Simulation summary

Within r2SCAN+rVV10, Rb3KBr4 in Cmmm is found to have an electron density of states mass of 0.38 m_e, an effective density of conduction states at 300 K of 5.9e+18 per cm³, a distance to the next conduction band of 1.07 eV, a hole mass of 3.1 m_e, a hole density of states mass of 6.4 m_e and an effective density of valence states at 300 K of 4e+20 per cm³. Within r2SCAN+U+rVV10, Fe$_{2}$NiI$_{6}$Br$_{2}$ in P-3 is found to have an electron density of states mass of 4.5 m_e, an effective density of conduction states at 300 K of 2.4e+20 per cm³, a distance to the next conduction band of its spin of 0.02 eV, a distance to the conduction bottom of the other spin of 0.48 eV, a hole mass of 1.4 m_e and a hole density of states mass of 2.1 m_e. zabuyelite (Li$_{2}$CO$_{3}$) in C2/c was studied in r²SCAN, where its electron density of states mass equals 3.2 m_e, its effective density of conduction states at 300 K equals 1.4e+20 per cm³, its distance to the next conduction band equals 0.65 eV, its hole mass equals 7.1 m_e, its hole density of states mass equals 16 m_e and its effective density of valence states at 300 K equals 1.7e+21 per cm³. IrScLiSb in F-43m was studied in r²SCAN, where its electron density of states mass equals 1.5 m_e, its effective density of conduction states at 300 K equals 4.5e+19 per cm³, its distance to the next conduction band equals 0.88 eV, its hole mass equals 0.33 m_e, its hole density of states mass equals 2.2 m_e and its effective density of valence states at 300 K equals 8.4e+19 per cm³. Within r2SCAN+U, MoV$_{2}$BaO$_{8}$ in C2/m is found to have an electron density of states mass of 11 m_e, an effective density of conduction states at 300 K of 9.2e+20 per cm³, a distance to the next conduction band of its spin of 0.62 eV, a hole mass of 4.6 m_e, a hole density of states mass of 11 m_e and an effective density of valence states at 300 K of 8.8e+20 per cm³. BiBa$_{4}$PBr$_{2}$ in P2/m was studied in r2SCAN+rVV10, where its electron density of states mass equals 0.90 m_e, its effective density of conduction states at 300 K equals 2.1e+19 per cm³, its distance to the next conduction band equals 0.00 eV, its hole mass equals 0.95 m_e, its hole density of states mass equals 2.2 m_e and its effective density of valence states at 300 K equals 8.4e+19 per cm³. PuTm$_{6}$O$_{12}$ in R-3 was studied in r²SCAN, where its electron density of states mass equals 13 m_e, its effective density of conduction states at 300 K equals 1.2e+21 per cm³, its distance to the next conduction band of its spin equals 0.00 eV, its distance to the conduction bottom of the other spin equals 0.60 eV, its hole mass equals 15 m_e and its hole density of states mass equals 9.2 m_e. BiMg$_{2}$CaAs in P3m1 was studied in r2SCAN+rVV10, where its electron density of states mass equals 1.8 m_e, its effective density of conduction states at 300 K equals 6.1e+19 per cm³, its distance to the next conduction band equals 0.93 eV, its hole mass equals 0.45 m_e, its hole density of states mass equals 0.90 m_e and its effective density of valence states at 300 K equals 2.2e+19 per cm³. Within r²SCAN, InBi$_{3}$Na$_{4}$S$_{8}$ in R-3m is found to have an electron density of states mass of 0.35 m_e, an effective density of conduction states at 300 K of 5.3e+18 per cm³, a distance to the next conduction band of 0.44 eV, a hole mass of 1.9 m_e, a hole density of states mass of 7.8 m_e and an effective density of valence states at 300 K of 5.5e+20 per cm³. RhGeTe in Pbca was studied in r²SCAN, where its electron density of states mass equals 0.59 m_e, its effective density of conduction states at 300 K equals 1.2e+19 per cm³, its distance to the next conduction band equals 0.24 eV, its hole mass equals 0.51 m_e, its hole density of states mass equals 1.8 m_e and its effective density of valence states at 300 K equals 6.2e+19 per cm³. MnMgCsCl$_{6}$ in C2 was studied in r2SCAN+U+rVV10, where its electron density of states mass equals 6.6 m_e, its effective density of conduction states at 300 K equals 4.2e+20 per cm³, its distance to the next conduction band of its spin equals 4.76 eV, its distance to the conduction bottom of the other spin equals 2.61 eV, its hole mass equals 12 m_e and its hole density of states mass equals 5.9 m_e. SrSiF6 in R-3 was studied in r²SCAN, where its electron density of states mass equals 0.55 m_e, its effective density of conduction states at 300 K equals 1e+19 per cm³, its distance to the next conduction band equals 1.97 eV, its hole mass equals 14 m_e, its hole density of states mass equals 25 m_e and its effective density of valence states at 300 K equals 3.1e+21 per cm³.